Computed values

HSE06 predicts that molybdenum mononitride (MoN) (No. 194) has a conventional cell volume (8 atoms) of 78.14 Å³. HSE06 gives Zr2HfIn3 (No. 123) a unit-cell volume (Z = 1) of 130.3 Å³. SevenNet-l3i5 (machine-learned potential) predicts that lutetium orthosilicate (Lu2SiO5) (No. 15) has a cell volume (Z = 4) of 360.3 Å³. LAK gives MgCd3Te4 (P-43m) a cell volume of 294.5 Å³, a number of formula units Z of 1 and a volume per atom of 36.81 Å³. GFN1-xTB (tight binding) gives Al4P2AsSb (No. 25) a unit-cell volume of 177.5 Å³ and a number of atoms in the cell of 8. r²SCAN gives ScInO3 (No. 148) a volume of the unit cell (hexagonal axes) of 366.3 Å³, a number of atoms in the cell of 30 and a volume per atom of 12.21 Å³. r²SCAN gives Sr2Ni8P (No. 38) a conventional cell volume of 320.8 Å³, a number of atoms in the cell of 22 and a volume per atom of 14.58 Å³. HSE06 predicts that SrZrPt2 (No. 123) has a cell volume V (Z = 1) of 87.33 Å³. GGA-PBE gives CdZn5S5Se (No. 156) a unit-cell volume of 260.1 Å³ and a number of formula units Z of 1. PET-OMAD-S (machine-learned potential) predicts that ScKTe2 (No. 113) has a volume of the unit cell (8 atoms) of 260.6 Å³ and a volume per atom of 32.58 Å³. r²SCAN predicts that Y3In (No. 139) has a cell volume of 463.7 Å³, a number of atoms in the cell of 16 and a volume per atom of 28.98 Å³. r²SCAN predicts that AlNp6O12 (No. 148) has a unit cell volume (hexagonal axes) of 806.0 Å³, a number of atoms in the cell of 57 and a volume per atom of 14.14 Å³. GGA-PBEsol gives Rb5PF2 (P4/mmm) a unit cell volume (8 atoms) of 300.8 Å³ and a volume per atom of 37.60 Å³. revPBE gives chalcopyrite ZnSnAs2 (I-42d) a volume of the conventional unit cell of 444.6 Å³ and a number of formula units Z of 4. GGA-PBE predicts that PbGeC2 (No. 186) has a unit cell volume (8 atoms) of 123.1 Å³ and a volume per atom of 15.39 Å³. r²SCAN predicts that Zr4CS (No. 10) has a volume of the conventional unit cell (6 atoms) of 113.0 Å³. HSE06 predicts that Ba2Ca2Ag4Te3SF4 (I4mm) has a unit cell volume of 713.1 Å³ and a number of atoms in the cell of 32. r²SCAN predicts that PtNi3Si2 (No. 187) has a cell volume V (6 atoms) of 71.34 Å³ and a volume per atom of 11.89 Å³. HSE06 predicts that HfMnRuRh (F-43m) has a unit cell volume (Z = 4) of 249.8 Å³. GGA-PBEsol predicts that Ag5FI4 (No. 139) has a conventional cell volume (20 atoms) of 520.7 Å³. r2SCAN+D3(BJ)-ATM gives cesium tetrathioarsenate (Cs3AsS4) (No. 217) a unit cell volume of 575.2 Å³ and a number of atoms in the cell of 16. optB88-vdW gives ZnSn3O4 (No. 107) a unit cell volume (Z = 2) of 294.8 Å³ and a volume per atom of 18.42 Å³. GGA-PBEsol predicts that IrCo4 (No. 12) has a conventional cell volume of 111.8 Å³ and a number of formula units Z of 2. MACE-MPA-0 (machine-learned potential) predicts that NbZrTi2O8 (No. 115) has a unit cell volume (12 atoms) of 130.2 Å³. r²SCAN predicts that LiIn3 (No. 139) has a unit cell volume (Z = 2) of 183.9 Å³. GGA-PBEsol predicts that Ag3ZrSe4 (No. 42) has a unit cell volume (Z = 4) of 841.8 Å³. r²SCAN gives Ca2Ni4InSn3 (No. 115) a unit cell volume (10 atoms) of 197.1 Å³. GGA-PBEsol predicts that gallium orthoniobate (GaNbO4) (No. 109) has a unit cell volume of 260.6 Å³ and a number of formula units Z of 4. PBE+D3(BJ) gives antimony tritelluride (Sb2Te3) (No. 166) a volume of the unit cell (hexagonal axes, Z = 3) of 472.0 Å³ and a volume per atom of 31.47 Å³. GGA-PBEsol gives Fe3GeO4 (No. 121) (remark: not the ground state) a unit-cell volume (16 atoms) of 200.1 Å³. HSE06 gives Ag2CdGeS4 (Pc) a unit-cell volume of 373.6 Å³, a number of formula units Z of 2 and a volume per atom of 23.35 Å³. HSEsol gives In8Ga24BiP31 (No. 160) a unit-cell volume (hexagonal axes, 192 atoms) of 4109 Å³.